First-principles data

When a vanadium-on-Si substitution in Ba2Se4Si (P21/m) (under the most favorable growth conditions for the defect) is calculated with r2SCAN+rVV10 with HSE06 band edges, the formation energy at the VBM for charge state +1 is -1.25 eV, the formation energy at the VBM for charge state 0 is -0.04 eV, the formation energy at the VBM for charge state -1 is 1.66 eV, the formation energy at the VBM for charge state -2 is 4.64 eV and the formation energy at the VBM for charge state -3 is 8.46 eV.

We ran r2SCAN with HSE06 band edges on an Al-on-Ge substitution (AlGe) in GeMg2O4 (Fd-3m) (under the most favorable growth conditions for the defect) (remark: further charges may be stable) and found that its formation energy at the VBM for charge state -1 is 3.36 eV.

We ran r2SCAN+rVV10 with HSE06 band edges on a C-on-P substitution (CP) in AsP (C2/m) (under the most favorable growth conditions for the defect) (remark: further charges may be stable) and found that its formation energy at the VBM for charge state +1 is 2.11 eV and its formation energy at the VBM for charge state -1 is 2.52 eV.

When a Mg-on-Li substitution (MgLi) in F5KLiY (P21/c) (under the most favorable growth conditions for the defect) is calculated with r2SCAN with HSE06 band edges (remark: further charges may be stable), the formation energy at the VBM for charge state +1 is -6.46 eV.

When F vacancy in Cs2HfF6 (P-3m1) (in the growth that favours it most) is calculated with r2SCAN with HSE06 band edges, the formation energy at the VBM for charge state +1 is -5.89 eV, the formation energy at the VBM for charge state 0 is 1.32 eV and the formation energy at the VBM for charge state -1 is 10.17 eV.

When Ga on Zn's site in Zn2GaO2N (Cmc21) (in equilibrium with the phases into which the crystal would decompose) is calculated with r2SCAN with HSE06 band edges (remark: further charges may be stable), the formation energy at the VBM for charge state +1 is -2.16 eV and the formation energy at the VBM for charge state 0 is 0.45 eV.

When interstitial O in Mg5CdO6 (C2/m) (in the growth that favours it most) is calculated with r2SCAN with HSE06 band edges (remark: further charges may be stable), the formation energy at the VBM for charge state 0 is 2.96 eV, the formation energy at the VBM for charge state -1 is 6.33 eV and the formation energy at the VBM for charge state -2 is 10.16 eV.

When a La-on-Ca substitution (LaCa) in beta-Ca2O4Si (4e site at (0.02, 0.0, 0.3), most favorable growth conditions for the defect) is calculated with r2SCAN with HSE06 band edges (remark: further charges may be stable), the formation energy at the VBM for charge state +1 is -3.77 eV.